Simulation summary

tetragonal SrRuCoAs₂ in I4̄m2 / r2SCAN / unit-cell volume 190.8 Å³ / number of formula units Z 2
monoclinic silicon in C2/m / Tersoff (force field) / unit-cell volume 337.1 Å³ / number of atoms in the cell 16 / volume per atom 21.07 Å³
cubic HfTi₃CN₃ in Pm3̄m / HSE06 / unit-cell volume (8 atoms) 80.87 Å³
orthorhombic ZrTa₃Ge₂ in Fmm2 / r2SCAN / unit-cell volume 418.3 Å³ / number of atoms in the cell 24
tetragonal VNb₂Rh₃ in P4/mmm / PBEsol / unit-cell volume 87.61 Å³ / number of atoms in the cell 6
tetragonal CdGa₂GeAs₄ in I4̄ / r²SCAN+rVV10 / unit-cell volume (16 atoms) 379.5 Å³
tetragonal MoPd₂NiGe₂ in P4̄m2 / PBE / unit-cell volume 90.88 Å³ / number of atoms in the cell 6 / volume per atom 15.15 Å³
tetragonal Rb₂FeCl₄ in I4/mmm / r²SCAN+U / unit-cell volume (Z = 2) 405.6 Å³
SnGe3Te4 in R3m / optB88-vdW / unit-cell volume (hexagonal axes, 24 atoms) 753.9 Å³
monoclinic Ti₂Nb₄C₃As₃ in C2/c / r2SCAN / unit-cell volume (Z = 4) 670.6 Å³
orthorhombic Ga₂BN₂As in Imm2 / PBEsol / unit-cell volume 145.2 Å³ / number of atoms in the cell 12
TiPdIn in Cmcm / r2SCAN / unit-cell volume 208.2 Å³ / number of formula units Z 4
Gd3Ag3SiGe2 in P-6 / PBEsol / unit-cell volume (Z = 1) 181.2 Å³
Mo2S3Se in R3m / GFN1-xTB (tight binding) (remark: doubtful: it relaxed to a cell whose proportions differ from the given one's by over 8%) / unit-cell volume (hexagonal axes) 328.4 Å³ / number of formula units Z 3
trigonal ZrNbGeS₆ in P3m1 / r²SCAN+rVV10 / unit-cell volume (9 atoms) 184.8 Å³
tetragonal Ba₂MgCd₄Al₃ in P4̄m2 / r2SCAN / unit-cell volume (Z = 1) 266.1 Å³ / volume per atom 26.61 Å³